Within PET-OMat-S (machine-learned potential), Ru2CoNiAl4 (P4mm) is found to have a conventional cell volume (8 atoms) of 102.1 Å³. tetragonal YBi$_2$O$_4$F (P4/mmm) was studied in r2SCAN, where its conventional cell volume equals 123.4 Å³, its number of atoms in the cell equals 8 and its volume per atom equals 15.43 Å³. Within r2SCAN+rVV10, orthorhombic BaNpSe$_3$ (Pnma) is found to have a conventional cell volume of 593.4 Å³ and a number of atoms in the cell of 20. Cr4Cd2CAs (P-3m1) was studied in PET-OMat-S (machine-learned potential) (remark: not the ground state; doubtful: it relaxed to a cell whose proportions differ from the given one's by over 8%), where its conventional cell volume (8 atoms) equals 120.2 Å³ and its volume per atom equals 15.02 Å³. orthorhombic HgPb$_3$S$_3$Se (Pmmm) was studied in HSE06, where its conventional cell volume (8 atoms) equals 206.7 Å³. Within PET-OMAD-S+D3(BJ) (machine-learned potential), monoclinic AgCuIn$_2$Se$_2$Te$_2$ (C2) is found to have a conventional cell volume of 438.3 Å³ and a number of formula units Z of 2. Within rVV10, tetragonal oxygen difluoride (I4$_1$/amd) (remark: doubtful: two programs disagree under rVV10) is found to have a conventional cell volume (24 atoms) of 377.0 Å³ and a volume per atom of 15.71 Å³. Cs2Sn2Te5 (I-42m) was studied in HSE06+D3, where its conventional cell volume equals 1634 Å³, its number of atoms in the cell equals 36 and its volume per atom equals 45.40 Å³. monoclinic strontium pyroniobate (P2$_1$) was studied in r2SCAN, where its conventional cell volume equals 608.1 Å³, its number of formula units Z equals 4 and its volume per atom equals 13.82 Å³. Within r2SCAN+rVV10, trigonal SnSb$_2$Te$_3$ (P-3m1) is found to have a conventional cell volume of 382.4 Å³, a number of formula units Z of 2 and a volume per atom of 31.87 Å³. Within PET-OMat-S (machine-learned potential), orthorhombic Na$_2$ZnBr$_4$ (Cmmm) is found to have a conventional cell volume of 412.7 Å³, a number of formula units Z of 2 and a volume per atom of 29.48 Å³. Within PET-OMat-S (machine-learned potential), tetragonal IrRhCu$_2$ (P4mm) is found to have a conventional cell volume of 52.82 Å³, a number of formula units Z of 1 and a volume per atom of 13.21 Å³. Hf3GeO8 (C2/m) was studied in PBEsol, where its conventional cell volume (Z = 2) equals 277.8 Å³ and its volume per atom equals 11.58 Å³. Within PET-OMat-S (machine-learned potential), Pt3NiAl4 (R3) is found to have a conventional cell volume (hexagonal axes) of 342.7 Å³ and a number of formula units Z of 3. Within r2SCAN, orthorhombic Ga$_2$AsSb (Aem2) is found to have a conventional cell volume of 821.7 Å³ and a number of formula units Z of 8. Within r2SCAN+rVV10, tetragonal Cs$_4$AuICl$_2$ (I4/mmm) is found to have a conventional cell volume (Z = 2) of 748.3 Å³. Within PBEsol, NaCl-type ytterbium telluride is found to have a conventional cell volume (Z = 4) of 232.5 Å³ and a volume per atom of 29.06 Å³. monoclinic Ca$_2$CrSbO$_6$ (C2/m) was studied in r2SCAN, where its conventional cell volume equals 231.6 Å³ and its number of atoms in the cell equals 20. Within r2SCAN, tetragonal TiVN$_2$ (P4/nmm) is found to have a conventional cell volume of 74.08 Å³, a number of formula units Z of 2 and a volume per atom of 9.260 Å³. Within EAM (force field), orthorhombic TaW$_5$ (Cmmm) is found to have a conventional cell volume of 193.5 Å³ and a number of atoms in the cell of 12. hexagonal BaRh$_3$Zn$_2$ (P6/mmm) was studied in r2SCAN, where its conventional cell volume (6 atoms) equals 108.4 Å³. tetragonal Cd$_2$GeSiN$_4$ (I-42m) was studied in r2SCAN, where its conventional cell volume equals 199.0 Å³, its number of formula units Z equals 2 and its volume per atom equals 12.44 Å³. rhombohedral InTi$_2$C (R3m) was studied in HSE06, where its conventional cell volume (hexagonal axes) equals 178.2 Å³, its number of atoms in the cell equals 12 and its volume per atom equals 14.85 Å³. Within PBEsol, YAu2Sn (Fm-3m) is found to have a conventional cell volume (Z = 4) of 333.0 Å³. Within LDA, trigonal TiSeTe (P3m1) is found to have a conventional cell volume (3 atoms) of 68.96 Å³. Within r2SCAN, orthorhombic Pd$_3$AuO$_6$ (Cmmm) is found to have a conventional cell volume of 233.2 Å³ and a number of formula units Z of 2. Within r2SCAN+rVV10, monoclinic Au$_3$AsSeS$_2$ (Cm) is found to have a conventional cell volume of 314.3 Å³ and a number of formula units Z of 2. Within r2SCAN, monoclinic Zr$_8$Ge$_7$TcO$_{32}$ (C2) is found to have a conventional cell volume of 1016 Å³ and a number of formula units Z of 2. Within PBE+D3(BJ), TaPtSe4 (C2/m) is found to have a conventional cell volume (Z = 2) of 260.2 Å³. Within r2SCAN+rVV10, pyrite-type MgTe2 (Pa-3) is found to have a conventional cell volume of 349.9 Å³ and a number of formula units Z of 4. Within r2SCANh, triclinic RuSb$_{32}$O$_{47}$ (P1) is found to have a conventional cell volume of 1374 Å³ and a number of atoms in the cell of 80. hexagonal boron arsenide (P6$_3$/mmc) was studied in LDA, where its conventional cell volume equals 69.94 Å³, its number of atoms in the cell equals 4 and its volume per atom equals 17.49 Å³.